- rhombohedral Ca₃MoO₆ (R3̄, #148): r2SCAN temperature derivative of the energy gap at room temperature -0.78 meV/K, zero-point renormalization of the band gap -693 meV, band-gap renormalisation ΔEg at room temperature -813 meV, change in band gap from 0 to 300 K -120 meV, Tr(ε∞)/3 4.00
- Li4Ta3NbO12 (R3): r2SCAN implicit (volume expansion) part of the temperature derivative of the energy gap at room temperature -0.10 meV/K, zero-point lattice expansion (ZPLE) contribution to the band gap ZPR -31 meV, ΔEg(300 K) from thermal expansion (incl. zero-point) -47 meV
- orthorhombic CdGaON (Pca2₁, #29): r2SCAN implicit (volume expansion) part of the temperature derivative of the energy gap at room temperature -0.06 meV/K, zero-point lattice expansion (ZPLE) contribution to the band gap ZPR -21 meV, ΔEg(300 K) from thermal expansion (incl. zero-point) -31 meV
- rhombohedral ordered In₁.₅Al₀.₅O₃ (R3̄, #148): r2SCAN explicit (electron-phonon) part of the temperature derivative of the energy gap at room temperature -0.47 meV/K, constant-volume zero-point band-gap renormalisation -401 meV, electron-phonon renormalization of the band gap at room temperature (fixed lattice) -474 meV
- tetragonal Cu₂InBS₄ (I4̄, #82): r2SCAN explicit (electron-phonon) part of the temperature derivative of the energy gap at room temperature -0.32 meV/K, constant-volume zero-point band-gap renormalisation -88 meV, electron-phonon renormalization of the band gap at room temperature (fixed lattice) -149 meV
- orthorhombic BeGeAsP (I2₁2₁2₁, #24): r2SCAN implicit (volume expansion) part of the temperature derivative of the energy gap at room temperature 0.01 meV/K, zero-point lattice expansion (ZPLE) contribution to the band gap ZPR 10 meV, ΔEg(300 K) from thermal expansion (incl. zero-point) 11 meV
- cubic RhSbSe (P2₁3, #198): r2SCAN explicit (electron-phonon) part of the temperature derivative of the energy gap at room temperature -0.32 meV/K, constant-volume zero-point band-gap renormalisation -49 meV, electron-phonon renormalization of the band gap at room temperature (fixed lattice) -116 meV
- orthorhombic Ca₅Al₂Sb₆ (Pbam, #55): r2SCAN temperature derivative of the energy gap at room temperature -0.16 meV/K, zero-point renormalization of the band gap -42 meV, band-gap renormalisation ΔEg at room temperature -69 meV, change in band gap from 0 to 300 K -27 meV, Tr(ε∞)/3 11.80
- tetragonal YCuOSe (P4/nmm, #129): r2SCAN implicit (volume expansion) part of the temperature derivative of the energy gap at room temperature -0.29 meV/K, zero-point lattice expansion (ZPLE) contribution to the band gap ZPR -35 meV, ΔEg(300 K) from thermal expansion (incl. zero-point) -101 meV
- orthorhombic Mg₃MoN₄ (Pmn2₁, #31): r2SCAN explicit (electron-phonon) part of the temperature derivative of the energy gap at room temperature -0.55 meV/K, constant-volume zero-point band-gap renormalisation -416 meV, electron-phonon renormalization of the band gap at room temperature (fixed lattice) -507 meV